DFT results

Within r2SCAN+rVV10, Ba3Sn4P6 (space group P21/m) is found to have a cell volume (26 atoms) of 748.8 Å³.
In2Zn2S2Se3 (space group P-3m1, no. 164) was studied in SCAN+rVV10, where its unit cell volume (9 atoms) equals 209.2 Å³.
Within r2SCAN+rVV10, ZnAs2F12 (space group P-1, no. 2) is found to have a unit cell volume of 175.7 Å³, a number of atoms in the cell of 15 and a volume per atom of 11.71 Å³.
Within r²SCAN, AgTi2N (space group R-3m, no. 166) is found to have a conventional cell volume (hexagonal axes) of 163.0 Å³ and a number of formula units Z of 3.
Within r²SCAN, VTi3C3N (space group R3m, no. 160) is found to have a unit cell volume (hexagonal axes) of 231.4 Å³ and a number of atoms in the cell of 24.
Within r²SCAN, Mn22CuB6 (space group Fm-3m) is found to have a unit cell volume of 1276 Å³, a number of atoms in the cell of 116 and a volume per atom of 11.00 Å³.
Within MACE-MPA-0 (machine-learned potential), Zr3HfO8 (space group C2/c, no. 15) is found to have a volume of the conventional unit cell of 559.4 Å³ and a number of atoms in the cell of 48.
AlB2-type ScB2 (space group P6/mmm) was studied in PET-OMat-S (machine-learned potential), where its volume of the conventional unit cell (3 atoms) equals 30.19 Å³.
MoTlO3 (space group Pm-3m, no. 221) was studied in r²SCAN, where its conventional cell volume (Z = 1) equals 63.05 Å³.
ScHgCsSe3 (space group Cmcm, no. 63) was studied in r²SCAN, where its volume of the unit cell equals 720.2 Å³ and its number of formula units Z equals 4.
CSe2 (space group P42/mnm, no. 136) was studied in rVV10, where its conventional cell volume equals 174.4 Å³, its number of atoms in the cell equals 6 and its volume per atom equals 29.07 Å³.
RuTa2B2 (space group P4/mbm, no. 127) was studied in r²SCAN, where its unit cell volume (Z = 2) equals 117.7 Å³ and its volume per atom equals 11.77 Å³.